DFT results

r²SCAN run on Fr2RbPdF6 (I4/mmm) finished: unit-cell volume (20 atoms) = 416.4 Å³, volume per atom = 20.82 Å³
r²SCAN run on Sr₃Ga₄Al₃Ge₁₆ (P4̄3n) finished: volume of the unit cell = 1228 Å³, number of atoms in the cell = 52
r²SCAN run on Ba₂Ru₂ZnSb₄ (P4/nmm) finished: cell volume = 479.5 Å³, number of formula units Z = 2
r²SCAN run on CsNdS2 (P63/mmc) finished: volume of the unit cell (Z = 2) = 249.6 Å³, volume per atom = 31.20 Å³
HSE run on cobalt disilicide (P4/mmm) finished: unit cell volume (3 atoms) = 36.97 Å³
r2SCAN-L run on CaMgPtGaO₆ (R3) finished: unit cell volume (hexagonal axes, Z = 3) = 332.0 Å³, volume per atom = 11.07 Å³
SevenNet-0 (machine-learned potential) run on manganese(II) selenide (I4̄m2) (remark: doubtful) finished: unit cell volume (4 atoms) = 105.5 Å³
r²SCAN run on Hf₄C₂AsTe (P6̄m2) finished: unit cell volume = 133.2 Å³, number of formula units Z = 1
r2SCAN+rVV10 run on Zn2InNO2 (Cmc21) finished: cell volume V (Z = 4) = 310.2 Å³, volume per atom = 12.92 Å³
GGA-PBEsol run on SrLa₅In₄ (P4/mmm) finished: conventional cell volume = 323.7 Å³, number of atoms in the cell = 10, volume per atom = 32.37 Å³
GGA-PBE run on Pb₂ScTaS₆ (C2/m) finished: volume of the conventional unit cell = 463.1 Å³, number of formula units Z = 2
r²SCAN run on CaAl₄ (I4/mmm) finished: unit-cell volume = 210.1 Å³, number of formula units Z = 2